According to r²SCAN+rVV10, C8H7BrClNO in P21/c has a conventional cell volume of 855.0 Å³ and a number of atoms in the cell of 76.

According to DFT-PBEsol, trigonal SnGeSi in P3m1 has a cell volume V (6 atoms) of 153.4 Å³.

At the DFT (r2SCAN) level, rhombohedral LuSF in R-3m shows a unit cell volume (hexagonal axes) of 329.2 Å³ and a number of formula units Z of 6.

At the MACE-MPA-0 (machine-learned potential) level, monoclinic Ti2W3Ni in C2 (remark: doubtful) shows a volume of the conventional unit cell (12 atoms) of 185.9 Å³.